Calculated properties

1. parkerite-type Rh$_3$Bi$_2$S$_2$, p-type carriers: r2SCAN + SOC (remark: The undoped crystal's own electrons and holes change the coefficient by 10 μV/K or more up to 10²¹ per cm³ at 300 K, up to 10²¹ at 600 K and up to 10²¹ at 900 K, and the second set's often at heavier doping and lower temperature too. Those values, of which some even have their sign reversed, hang on the overlap, and on giving electrons and holes the same relaxation time. r2SCAN can close a real gap) Seebeck coefficient at 600 K (doping 1e+18 per cm³) 4 μV/K, Seebeck coefficient at 600 K (doping 1e+19 per cm³) 4 μV/K, Seebeck coefficient at 600 K (doping 1e+20 per cm³) 4 μV/K, Seebeck coefficient at 600 K (doping 1e+21 per cm³) 0 μV/K
2. Ba$_3$YScS$_6$ [No. 167], p-type carriers: r2SCAN + SOC Seebeck coefficient at 600 K (doping 1e+18 per cm³) 775 μV/K, Seebeck coefficient at 600 K (doping 1e+19 per cm³) 576 μV/K, Seebeck coefficient at 600 K (doping 1e+20 per cm³) 380 μV/K, Seebeck coefficient at 600 K (doping 1e+21 per cm³) 192 μV/K
3. LaSb$_5$O$_{12}$ [No. 166], electron transport: HSE06 + SOC Seebeck coefficient at 600 K (doping 1e+18 per cm³) -731 μV/K, Seebeck coefficient at 600 K (doping 1e+19 per cm³) -533 μV/K, Seebeck coefficient at 600 K (doping 1e+20 per cm³) -335 μV/K, Seebeck coefficient at 600 K (doping 1e+21 per cm³) -138 μV/K
4. Li$_3$NbO$_4$ [No. 31], electron transport: HSE06 + SOC (remark: The electrons are so heavy that they may hop rather than move in bands, which the calculation assumes) Seebeck coefficient at 600 K (doping 1e+18 per cm³) -811 μV/K, Seebeck coefficient at 600 K (doping 1e+19 per cm³) -612 μV/K, Seebeck coefficient at 600 K (doping 1e+20 per cm³) -414 μV/K, Seebeck coefficient at 600 K (doping 1e+21 per cm³) -220 μV/K